Simulation summary

| Crystal | Method | Remark | Result |
|---|---|---|---|
| hexagonal ZnO(11-20)/rhombohedral CaCN2(01-12) stack | r2SCAN+rVV10 | - | work of separation 0.770 J/m²; shortest distance across 2.06 Å; interface dipole 0.851 eV |
| monoclinic TaSb2(10-1)/cubic LaRh2(111) stack | r2SCAN+rVV10 | - | work of separation 2.22 J/m²; shortest distance across 2.52 Å; contact potential 1.67 eV |
| Fm-3m TaN(100) on Fm-3m LiF(100) | r2SCAN+rVV10 | this method failed a lab check: work of separation | work of separation 0.473 J/m² |
| fcc Ag(111)/tetragonal Nb5Te4(110) stack, fit 2 | r2SCAN+rVV10 | - | work of separation 1.11 J/m²; shortest distance across 2.73 Å; contact potential 0.481 eV |
| rhombohedral Bi(0001)/GaSe(0001) (P63/mmc) stack | r2SCAN+rVV10 | this method failed a lab check: work of separation | work of separation 0.23 J/m² |
| B-ended AlB2(10−14) (aluminium diboride type) covered by Ag(111) | r2SCAN+rVV10 | - | work of separation 1.97 J/m²; work of adhesion (at most twice the metal's surface energy) 1.97 J/m²; contact angle 54 degrees; spacing 1.78 Å |
| cubic VN(100)/413 MAX phase AlTi4N3(0001) stack | r2SCAN+rVV10 | - | work of separation 4.17 J/m²; shortest distance across 2.01 Å; contact potential -1.31 eV |
| hexagonal Mg(10-10)/cubic RbI(100) stack | r2SCAN+rVV10 | this method failed a lab check: work of separation | work of separation 0.330 J/m² |
| tetragonal ThOS(001)/cubic BaSnO3(100) stack, fit 3 | r2SCAN+rVV10 | - | work of separation 1.20 J/m²; shortest distance across 2.04 Å; interface dipole 1.08 eV |
| Im-3m Li(111) on P63/mmc Ru(0001) | r2SCAN+rVV10 | - | work of separation 2.42 J/m²; shortest distance across 2.45 Å; contact potential -2.24 eV |
| Fm-3m TmN(100) on P63mc ZnO(10-10) | r2SCAN+rVV10 | - | work of separation 1.70 J/m²; shortest distance across 2.05 Å; interface dipole -1.11 eV |
| trigonal SnSe2(0001)/cubic MgSe2(110) stack, fit 2 | r2SCAN+rVV10 | - | work of separation 0.279 J/m²; shortest distance across 2.87 Å; interface dipole -0.0220 eV |
| P63/mmc Ru(0001) on F-43m BeTe(110) | r2SCAN+rVV10 | this method failed a lab check: work of separation | work of separation 1.89 J/m² |
| P-3m1 PtSe2(0001) on Fm-3m Au(111) | r2SCAN+rVV10 | - | work of separation 0.95 J/m²; shortest distance across 2.63 Å; contact potential -0.24 eV |
| Ti-ended TiB2(0001) (aluminium diboride type) covered by Zn(0001) | r2SCAN+rVV10 | - | work of separation 3.65 J/m²; work of adhesion (at most twice the metal's surface energy) 1.15 J/m²; contact angle 0 degrees; spacing 2.23 Å |
| cubic CoSi2(110)/tetragonal TiAl3(112) stack | r2SCAN+rVV10 | - | work of separation 3.28 J/m²; shortest distance across 2.29 Å; contact potential 0.81 eV |
| cubic PbTe(111)/cubic CdTe(111)B stack, fit 3 | r2SCAN+rVV10 | - | work of separation 0.76 J/m²; shortest distance across 2.77 Å; interface dipole -0.79 eV |
| Ia-3 Dy2O3(110) on P-3m1 Pr2O2S(0001) | r2SCAN+rVV10 | - | work of separation 1.22 J/m²; shortest distance across 2.16 Å; interface dipole -0.902 eV |
| Fm-3m BaSe(100) on I4/mmm Sr4P2O(001) | r2SCAN+rVV10 | - | work of separation 1.09 J/m²; shortest distance across 3.00 Å; interface dipole 0.331 eV |
| trigonal Sc2C(0001)/hexagonal Sm(0001) stack | r2SCAN+rVV10 | - | work of separation 2.30 J/m²; shortest distance across 3.34 Å; contact potential 1.06 eV |
| bcc Li(110)/rhombohedral PdCoO2(0001) stack, fit 4 | r2SCAN+rVV10 | - | work of separation 5.27 J/m²; shortest distance across 1.90 Å; contact potential -4.58 eV |
| cubic LaS(100)/L21 Co2FeAl(100) stack | r2SCAN+rVV10 | - | work of separation 1.63 J/m²; shortest distance across 3.01 Å; contact potential -2.05 eV |
| SrMoO3(110) (cubic perovskite type) covered by Ag(111) | r2SCAN+rVV10 | - | work of separation 1.06 J/m²; work of adhesion (at most twice the metal's surface energy) 1.06 J/m²; contact angle 98 degrees; spacing 2.16 Å |
| tetragonal Cu2ZnGeS4(001)/orthorhombic GeAsSe(001) stack | r2SCAN+rVV10 | - | work of separation 0.59 J/m²; shortest distance across 2.48 Å; interface dipole 0.53 eV |